Simulation summary

Crystal & Symmetry & Functional & Remark & Result \\
\hline
wurtzite cadmium selenide & - & r2SCANh & - & cell volume V (4 atoms) 114.9 Å³ \\
YAlO3 & R-3c & AM05 & - & unit cell volume (hexagonal axes, 30 atoms) 304.1 Å³; volume per atom 10.14 Å³ \\
ZnRhMg & #107 & SCAN+rVV10 & - & unit cell volume 86.64 Å³; number of formula units Z 2 \\
Pt$_{2}$YLa & #38 & r2SCAN+SOC & - & volume of the conventional unit cell 189.0 Å³; number of formula units Z 2 \\
CaMgRh2O5 & Cmcm & DFT (r2SCAN) & - & unit cell volume (Z = 4) 383.0 Å³; volume per atom 10.64 Å³ \\
BaAuScSe2S & Cmcm & DFT (r2SCAN) & - & unit cell volume (24 atoms) 583.9 Å³ \\
BaBiPO6 & P312 & DFT (r2SCAN) & - & cell volume V 131.7 Å³; number of formula units Z 1 \\
Si2GeC & P-4m2 & MACE-MPA-0 (machine-learned potential) & - & cell volume V (Z = 1) 59.43 Å³ \\
TaPbO$_{3}$ & #221 & MACE-MPA-0 (machine-learned potential) & - & unit-cell volume 68.63 Å³; number of formula units Z 1 \\
rutile-type ruthenium dioxide & - & r2SCAN+SOC & - & unit-cell volume (6 atoms) 62.39 Å³ \\
Zr$_{2}$CBi$_{2}$ & #166 & r2SCAN+rVV10 & - & conventional cell volume (hexagonal axes, 15 atoms) 339.6 Å³ \\
Mo$_{5}$V$_{6}$As & #71 & DFT (r2SCAN) & - & cell volume (24 atoms) 341.3 Å³; volume per atom 14.22 Å³ \\
Re$_{4}$S$_{5}$Se$_{3}$ & #8 & rVV10 & - & cell volume V 469.1 Å³; number of formula units Z 2; volume per atom 19.55 Å³ \\
Pd$_{6}$CaAs & #225 & DFT (r2SCAN) & - & unit cell volume 510.4 Å³; number of formula units Z 4 \\
ZrAl2 & P6/mmm & vdW-DF-cx & - & volume of the unit cell 54.07 Å³; number of formula units Z 1 \\
WIrO$_{5}$ & #107 & DFT (PBEsol) & doubtful & conventional cell volume (14 atoms) 244.7 Å³ \\
LiSrZrNbO6 & F-43m & optB88-vdW & - & cell volume (Z = 4) 539.1 Å³ \\
Cu$_{2}$Ag$_{7}$ & #148 & DFT (r2SCAN) & - & cell volume V (hexagonal axes, Z = 3) 434.4 Å³; volume per atom 16.09 Å³ \\
pyrochlore Sb$_{2}$Pb$_{2}$O$_{7}$ & - & PET-OMAD-S (machine-learned potential) & - & unit cell volume 1240 Å³; number of formula units Z 8; volume per atom 14.09 Å³ \\
BaRaOSe & #129 & DFT (r2SCAN) & - & conventional cell volume (Z = 2) 247.2 Å³ \\
Co$_{3}$Fe$_{8}$O$_{16}$H$_{2}$ & #8 & r2SCAN+U & - & volume of the conventional unit cell (58 atoms) 607.8 Å³; volume per atom 10.48 Å³ \\
ScCsO$_{2}$ & #11 & r2SCAN+rVV10 & - & unit cell volume (24 atoms) 399.8 Å³; volume per atom 16.66 Å³ \\
W$_{2}$VCN$_{2}$ & #187 & MACE-MPA-0 (machine-learned potential) & - & volume of the conventional unit cell (Z = 1) 57.52 Å³ \\
B1 sodium fluoride & - & DFT (r2SCAN) & - & unit cell volume (8 atoms) 96.20 Å³ \\
PbPd$_{2}$Y$_{2}$ & #127 & PET-OMat-S (machine-learned potential) & - & volume of the unit cell 228.6 Å³; number of formula units Z 2; volume per atom 22.86 Å³ \\
Sn$_{2}$Si$_{3}$ & #44 & DFT (PBEsol) & - & volume of the unit cell 506.0 Å³; number of formula units Z 4; volume per atom 25.30 Å³ \\
WZ aluminum arsenide & - & GFN1-xTB (tight binding) & - & conventional cell volume 86.72 Å³; number of atoms in the cell 4; volume per atom 21.68 Å³ \\
CaF2-type nickel disilicide & - & r2SCAN+rVV10 & - & unit cell volume (12 atoms) 155.6 Å³ \\
Sc2OCl3 & C2/m & r2SCAN+rVV10 & - & cell volume (Z = 4) 464.6 Å³ \\
CuPd$_{3}$ & #221 & MEAM (force field) & - & volume of the unit cell (Z = 1) 55.19 Å³ \\
Gd$_{4}$CaO$_{7}$ & #2 & DFT (r2SCAN) & - & cell volume (Z = 4) 717.1 Å³; volume per atom 14.94 Å³ \\
IrZn$_{2}$Mg & #225 & PET-OMAD-S (machine-learned potential) & - & unit cell volume (Z = 4) 228.1 Å³; volume per atom 14.25 Å³ \\